Calculated properties

DFT (r2SCAN) predicts that α-Bi2O3 [P21/c] has a shear modulus of 30 GPa and a Young's modulus of 77 GPa. Experiment gives Bi2O3 (β (tetragonal)) a Young's modulus of 90 GPa (490 nm film on fused quartz, (021) oriented, nanoindentation).
DFT (r2SCAN) gives BaCaCoN2 [C2/m] a shear modulus of 25 GPa and a Young's modulus of 65 GPa.
DFT (r2SCAN) gives Pd1 Si1 Ti1 [Pnma, #62] a shear modulus of 94.3 GPa, a Young's modulus of 241 GPa, a Poisson ratio of 0.28, a density of 6.87 g/cm³, a hydrostatic bulk modulus of 179 GPa and a universal anisotropy index of 0.27.
r²SCAN+rVV10 predicts that Ga1 Ru1 Sr2 [R3m, #160] has a shear modulus of 11.1 GPa, a Young's modulus of 29.7 GPa, a Poisson ratio of 0.34, a density of 4.46 g/cm³, a hydrostatic bulk modulus of 25.3 GPa and a universal anisotropy index of 4.0.
DFT (r2SCAN) predicts that Hf4Fe4Si7 [I4/mmm] has a shear modulus of 124 GPa, a Young's modulus of 298 GPa, a Poisson ratio of 0.21, a density of 8.98 g/cm³, a hydrostatic bulk modulus of 170 GPa and a universal anisotropy index of 0.09.
r²SCAN+U gives F6 Ni2 Zn1 [P4_2/mnm, #136] a shear modulus of 41.5 GPa, a Young's modulus of 112 GPa, a Poisson ratio of 0.35, a density of 4.85 g/cm³, a hydrostatic bulk modulus of 121 GPa and a universal anisotropy index of 2.3.
r²SCAN+rVV10 predicts that C5H4CuO4 [P4_12_12, #92] has a shear modulus of 13.3 GPa, a Young's modulus of 32.4 GPa, a Poisson ratio of 0.22, a density of 2.46 g/cm³, a hydrostatic bulk modulus of 18.9 GPa and a universal anisotropy index of 1.3.
DFT (r2SCAN) gives C4 N1 Nb4 Ta1 [C2/m, #12] a shear modulus of 199 GPa and a Young's modulus of 493 GPa.
r²SCAN+rVV10 predicts that Ge1 La6 Te7 [P2_1, #4] has a shear modulus of 31 GPa and a Young's modulus of 79 GPa.
DFT (r2SCAN) gives Al1 Cu5 Pt4 [P-1, #2] a shear modulus of 62.7 GPa, a Young's modulus of 171 GPa, a Poisson ratio of 0.36, a density of 14.1 g/cm³, a hydrostatic bulk modulus of 203 GPa and a universal anisotropy index of 2.2.
DFT (r2SCAN) predicts that Cr1 Ga1 O3 [C2/m, #12] has a shear modulus of 81 GPa and a Young's modulus of 212 GPa.
r²SCAN+rVV10 gives P3 Sb1 Te4 Y8 [R-3m, #166] a shear modulus of 47.5 GPa, a Young's modulus of 118 GPa, a Poisson ratio of 0.24, a density of 5.60 g/cm³, a hydrostatic bulk modulus of 74.5 GPa and a universal anisotropy index of 0.85.
DFT (r2SCAN) predicts that Cr1 Mo1 Si1 [Pnma, #62] has a shear modulus of 97 GPa and a Young's modulus of 249 GPa.
DFT (r2SCAN) predicts that Cu3 Mg9 Sr1 [C2/m, #12] has a shear modulus of 23 GPa and a Young's modulus of 59 GPa.
DFT (r2SCAN) gives Cu8 In1 Sc3 [P3m1, #156] a shear modulus of 48.7 GPa, a Young's modulus of 129 GPa, a Poisson ratio of 0.32, a density of 7.17 g/cm³, a hydrostatic bulk modulus of 120 GPa and a universal anisotropy index of 0.07.
DFT (r2SCAN) gives Ru1 Te1 Ti1 [F-43m, #216] a shear modulus of 59 GPa and a Young's modulus of 159 GPa.
r²SCAN+rVV10 gives As1 P1 Sr3 [P2_1/c, #14] a shear modulus of 21.4 GPa, a Young's modulus of 53.9 GPa, a Poisson ratio of 0.26, a density of 3.89 g/cm³, a hydrostatic bulk modulus of 36.7 GPa and a universal anisotropy index of 0.28.
DFT (r2SCAN) predicts that Pd7 Zn1 [Fm-3m, #225] has a shear modulus of 50.8 GPa, a Young's modulus of 139 GPa, a Poisson ratio of 0.37, a density of 11.4 g/cm³, a hydrostatic bulk modulus of 179 GPa and a universal anisotropy index of 1.4.
r²SCAN+U+rVV10 gives Co1 Mn5 O12 [C2/m, #12] a shear modulus of 51.9 GPa, a Young's modulus of 128 GPa, a Poisson ratio of 0.23, a density of 4.68 g/cm³, a hydrostatic bulk modulus of 44.1 GPa and a universal anisotropy index of 13.
DFT (r2SCAN) gives Mo2AlC MAX phase [P6_3/mmc, #194] a shear modulus of 129 GPa and a Young's modulus of 322 GPa.
DFT (r2SCAN) predicts that As1 Ge2 S3 Sc6 [C2/m, #12] has a shear modulus of 60.4 GPa, a Young's modulus of 148 GPa, a Poisson ratio of 0.22, a density of 4.18 g/cm³, a hydrostatic bulk modulus of 89.4 GPa and a universal anisotropy index of 0.31.
DFT (r2SCAN) gives O2 Se1 Sm2 [P-3m1, #164] a shear modulus of 61.9 GPa, a Young's modulus of 157 GPa, a Poisson ratio of 0.27, a density of 7.34 g/cm³, a hydrostatic bulk modulus of 114 GPa and a universal anisotropy index of 0.10.
DFT (r2SCAN) gives Ta4InGeC2 [P-6m2] a shear modulus of 96.8 GPa, a Young's modulus of 250 GPa, a Poisson ratio of 0.29, a density of 13.1 g/cm³, a hydrostatic bulk modulus of 201 GPa and a universal anisotropy index of 0.79.
r²SCAN+rVV10 gives Rb4SnS4 [P-43n] a shear modulus of 8.7 GPa, a Young's modulus of 23.1 GPa, a Poisson ratio of 0.33, a density of 3.23 g/cm³, a hydrostatic bulk modulus of 22.7 GPa and a universal anisotropy index of 0.46.
r²SCAN+U gives Co1 Ni1 O6 Y2 [R-3, #148] a shear modulus of 53.7 GPa, a Young's modulus of 147 GPa, a Poisson ratio of 0.37, a density of 6.13 g/cm³, a hydrostatic bulk modulus of 180 GPa and a universal anisotropy index of 3.0.
DFT (r2SCAN) gives Mg5MnAu6 [Immm] a shear modulus of 35.4 GPa, a Young's modulus of 94.5 GPa, a Poisson ratio of 0.34, a density of 10.8 g/cm³, a hydrostatic bulk modulus of 95.7 GPa and a universal anisotropy index of 2.3.
DFT (r2SCAN) gives Fe2HfAl [Fm-3m] a shear modulus of 55.1 GPa, a Young's modulus of 144 GPa, a Poisson ratio of 0.30, a density of 9.16 g/cm³, a hydrostatic bulk modulus of 122 GPa and a universal anisotropy index of 0.15.
DFT (r2SCAN) predicts that Al1 Au1 Lu1 [P-62m, #189] has a shear modulus of 48.7 GPa, a Young's modulus of 127 GPa, a Poisson ratio of 0.31, a density of 11.2 g/cm³, a hydrostatic bulk modulus of 111 GPa and a universal anisotropy index of 1.0.
r²SCAN+U+rVV10 predicts that Cu3Si4O10(OH)2 [P-1] has a shear modulus of 29 GPa and a Young's modulus of 73 GPa.
DFT (r2SCAN) gives Mg1 Rh2 Sn4 [R-3m, #166] a shear modulus of 32.4 GPa, a Young's modulus of 85.7 GPa, a Poisson ratio of 0.32, a density of 7.64 g/cm³, a hydrostatic bulk modulus of 80.8 GPa and a universal anisotropy index of 0.16.
DFT (r2SCAN) predicts that WC-type niobium mononitride has a shear modulus of 225 GPa and a Young's modulus of 551 GPa. Experimentally, NbN (phase not stated) has a shear modulus of 156 GPa (isotropic average). Experimentally, NbN (ε, hexagonal, P63/mmc) has a Young's modulus of 480 GPa.
DFT (r2SCAN) predicts that YNi2Al3 [P6/mmm] has a shear modulus of 78.5 GPa, a Young's modulus of 194 GPa, a Poisson ratio of 0.24, a density of 5.07 g/cm³, a hydrostatic bulk modulus of 123 GPa and a universal anisotropy index of 0.06.